{"compound": "Mg2ZrN2", "space_group": "P-3m1, #164", "system": "-1% uniaxial strain along [0001]", "method": "DFT (PBEsol)", "density of states within about 0.2 eV of the Fermi level [states/eV per atom]": 0.250, "energy relative to the unstrained cell [meV/atom]": 0.880, "uniaxial stress, positive in tension [GPa]": -2.105}
{"compound": "Sc2RuIn", "space_group": "P4/mmm, #123", "method": "r2SCAN meta-GGA", "mean Bader charge (Sc) [e]": 1.47, "mean Bader charge (Ru) [e]": -1.92, "mean Bader charge (In) [e]": -1.01}
{"compound": "Mg3NiAu2", "space_group": "P4/mmm, #123", "method": "DFT-LDA", "density of states within about 0.2 eV of the Fermi level [states/eV per atom]": 0.350}
{"compound": "La8Si5Bi", "space_group": "I-4", "method": "r2SCAN meta-GGA", "colour CIELAB (L*)": 72, "colour CIELAB (a*)": 0.00, "colour CIELAB (b*)": -1, "colour CIELAB (C*)": 1}
{"compound": "Ca2ZnZrS5", "space_group": "Cmc21", "method": "r2SCAN meta-GGA", "elastic constant (C11) [GPa]": 130, "elastic constant (C12) [GPa]": 26.0, "elastic constant (C13) [GPa]": 19.4, "elastic constant (C22) [GPa]": 99.6, "elastic constant (C23) [GPa]": 31.3, "elastic constant (C33) [GPa]": 47.6}
{"compound": "CaAs3", "space_group": "P-1, #2", "system": "valence-band holes", "method": "r2SCAN+SOC", "remark": "The undoped crystal's own electrons and holes change the coefficient by 10 μV/K or more up to 10¹⁹ per cm³ at 300 K, up to 10²⁰ at 600 K and up to 10²⁰ at 900 K, and the second set's often at heavier doping and lower temperature too. Those values, of which some even have their sign reversed, hang on the overlap, and on giving electrons and holes the same relaxation time. r2SCAN can close a real gap", "highest power factor over relaxation time (with a coefficient of at least 100 microvolt per K, 300 K) [×10¹⁰ W/(m K² s)]": 7.5}
{"compound": "Mn5As3", "space_group": "Imm2", "method": "r2SCAN meta-GGA", "density [g/cm³]": 5.34, "energy above competing phases [meV/atom]": 58, "cohesive energy [eV/atom]": 3.44, "states at Fermi level [per eV per atom]": 0.70}
{"compound": "TeO2", "space_group": "C2/c", "method": "r2SCAN+rVV10", "nearest neighbours (Te–O) [Å]": 1.92}